Simulation summary

formula	space group	system	theory	remark	result
orthorhombic ZnSr₂O₃(101) slab	Pnma	Sr termination above 2 O and Sr, from the bulk band edges	HSE	-	surface ionization energy 3.36 eV
monoclinic La₂Si₂O₇(001)/rhombohedral CdCN₂(01-12) interface	-	-	r²SCAN+rVV10 with HSE06 band edges	-	valence-band edge of the film above that of the substrate -1.20 eV; conduction-band edge of the film above that of the substrate 2.15 eV
hexagonal Pb₃AgZr₅	P6₃/mcm	-	r²SCAN	the magnetic order is undecided	largest atomic magnetic moment 0.04 μ_B; μ_0M_s 0.02 T; magnitude of the spin polarisation P at the Fermi energy 0.00 %; energy of the lowest non-ferromagnetic order relative to the ferromagnetic state 0.0 meV per magnetic atom
amorphous Ga₂O₃–Al₂O₃ (74 mol% Ga₂O₃, 26 mol% Al₂O₃)	-	-	r²SCAN	a learned potential made the glass	ε_s 10.594
tetragonal ZnFe₅Ti₄	P4/mmm	-	r²SCAN	-	μ_0M_s 0.45 T; spin polarisation at the Fermi level -4 %
orthorhombic PtNi₅Co₂	Pbam	-	r²SCAN	-	theoretical band gap with SOC 0.00 eV
K3AlAs2	P-1	interstitial H, in the growth that favours it most	r²SCAN+rVV10 with HSE06 band edges	further charges may be stable	ΔH_f (E_F = E_VBM + E_g/2) 0.39 eV
cubic MgAu(100) on monoclinic TiS₃(001)	-	-	r²SCAN+rVV10	-	minimum interfacial distance 2.42 Å; interfacial dipole -1.72 eV
Sr2Au5Ga3	Ibam	-	r²SCAN	-	Fermi-level DOS projected onto Sr 4d orbitals (per eV per Sr atom) 0.40; Fermi-level DOS projected onto Au 5d orbitals (per eV per Au atom) 0.084; Fermi-level DOS projected onto Ga 4s orbitals (per eV per Ga atom) 0.067; Fermi-level DOS projected onto Ga 4p orbitals (per eV per Ga atom) 0.57
cubic Ir₇Mg₄P₆	Im-3m	-	r²SCAN	-	zz component of the Mg electric-field-gradient tensor in its principal axis system 3.44 ×10²¹ V/m²; EFG asymmetry parameter η at the Mg site 0.00; abs(C_Q) for Mg 16.5 MHz; highest Mg NQR frequency 4.96 MHz; zz component of the P electric-field-gradient tensor in its principal axis system -0.36 ×10²¹ V/m²; EFG asymmetry parameter η at the P site 0.00
Zr3MnGa3	C2/m	-	r²SCAN	-	DOS at E_F 0.47 per eV per atom
trigonal W₂V₃CoTe₁₂	P3m1	double counting: fixed, bands: r2scan, kelvin: 600	r²SCAN+DMFT at 600 K with a fixed double counting, paramagnetic	-	DMFT bandgap E_g in the PM phase 0.0 eV; DMFT long-time local moment along one axis in the paramagnetic state, maximum over sites 0.78 μ_B; maximum DMFT instantaneous local moment √⟨m_z²⟩ 1.97 μ_B
monoclinic Ca₂Ge₃O₈(31-1) slab	C2/m	-	r²SCAN+rVV10	-	surface χ (semilocal DFT) 3.25 eV; depth of the valence band maximum below the vacuum level in semilocal DFT 7.14 eV
AgMgPt2O6	Cmmm	at 300 K	r²SCAN	-	v_median of heat carriers along the axis of largest κ 2.7 km/s; median phonon lifetime (heat-carrying modes, κ_max direction) 16 ps
β-Al₀.₇₅In₀.₅Ga₀.₇₅O₃/β-Al₀.₂₅In₀.₅Ga₁.₂₅O₃, strained to β-Al₀.₇₅In₀.₅Ga₀.₇₅O₃ (010)	-	-	a dielectric-dependent hybrid with spin–orbit coupling	-	conduction-band edge of the second layer above that of the first layer -0.279 eV; theoretical band gap E_g of the first layer 4.952 eV; theoretical band gap E_g of the second layer 4.563 eV
tetragonal MoZrGaO₆	P4₂nm	-	r²SCAN+U	-	incompressibility 223 GPa